Computed values

According to r2SCAN+SOC, the Cr-Fe-Ir compound CrFeIr6 in P4/mmm has an orbital moment per Cr atom (M ∥ c) of 0.060 μB, an orbital moment per Fe atom (M ∥ c) of 0.092 μB, an orbital moment of Cr for a-axis magnetisation of 0.034 μB and an orbital moment of Fe for a-axis magnetisation of 0.098 μB.
At the r2SCAN+rVV10 level, the Y-Pd-Bi compound Y6PdBi2 in P-62m shows a Vzz(Pd) of 13.4 ×10²¹ V/m², an electric field gradient asymmetry η at the palladium nucleus of 0.00, a size of the Pd NMR quadrupolar coupling CQ of 213 MHz, a frequency of the uppermost Pd NQR line of 64.0 MHz, a Vzz(Bi) of -7.72 ×10²¹ V/m² and an electric field gradient asymmetry η at the bismuth nucleus of 0.00.